{"formula": "CaTa2O(P4O13)(P2O7)", "sg": "C2/m", "case": "N on O's site, site 8j at 0.09 0.38 0.97, in the growth that favours it most", "xc": "r2SCAN with HSE06 band edges", "formation energy ΔEf with the Fermi level at the center of the bandgap [eV]": 2.20}
{"formula": "Mg4Pd15Bi", "sg": "P4/mmm", "xc": "DFT (r2SCAN)", "ħω_p [eV]": 3.86, "square root of the mean-square Fermi velocity [×10⁵ m/s]": 3.42, "ρλ [×10⁻¹⁶ Ω m²]": 14.6, "lowest Drude plasma frequency [eV]": 3.48, "plasma frequency along the direction where it is highest [eV]": 4.03, "figure of merit ρλ along the optimal transport axis [×10⁻¹⁶ Ω m²]": 13.1}
{"formula": "ordered Hf₀.₂₅Zr₀.₅Ti₀.₂₅O₂", "sg": "Pm", "case": "at p = 1.5 GPa", "xc": "HSE06+BSE", "ground-state direct-exciton binding energy [eV]": 1.348, "first bright exciton energy EX [eV]": 3.980, "index of refraction at 589 nm (excitons included)": 1.913}
{"formula": "α-bismuth tetratitanate(100) surface", "case": "terminated by half a layer of BiO, with half a layer of O, half a layer of O, half a layer of BiO and Ti beneath, from the bulk band edges", "xc": "hybrid DFT (HSE06)", "valence band maximum below the vacuum level [eV]": 7.00}
{"formula": "TlCaCeBr6", "sg": "P-31c", "xc": "r2SCAN+U", "avg. Bader vol. (Tl) [Å³]": 34.9, "avg. Bader vol. (Ca) [Å³]": 13.9, "avg. Bader vol. (Ce) [Å³]": 21.2, "avg. Bader vol. (Br) [Å³]": 44.1}
{"formula": "Cu₂GeHgSe₃Te(110) surface", "sg": "Cm", "case": "terminated by half a layer of Hg, with Te beneath and, on the other side, terminated by half a layer of Hg, with Se beneath", "xc": "r2SCAN+rVV10", "mean surface energy γ [J/m²]": 0.50, "mean tensile surface stress τ (in-plane average) [N/m]": 0.1}
{"formula": "Y2Ru3Cu", "sg": "R-3m", "case": "+3.6% biaxial strain in the (0001) plane", "xc": "DFT (r2SCAN)", "V/N [Å³ per atom]": 18.0}
{"formula": "Fe₃Te₄", "sg": "R3̄", "xc": "DFT (r2SCAN)", "3d-projected local density of states at the Fermi level per eV per iron atom": 0.34, "5s-projected local density of states at the Fermi level per eV per tellurium atom": 0.009, "5p-projected local density of states at the Fermi level per eV per tellurium atom": 0.44}